First-principles data

According to r²SCAN, monoclinic NiPd₂Si₄ (space group #12) (-0.8% [100] uniaxial strain) has a longest distance from Si to its first shell of neighbours of 2.510 Å and a mean transverse strain of 0.295 %.

At the r²SCAN level, SnSiGe2 (space group Pmm2) (at 1.5 GPa) shows a longest distance from Si to its first shell of neighbours of 2.560 Å and a change in volume of -2.106 %.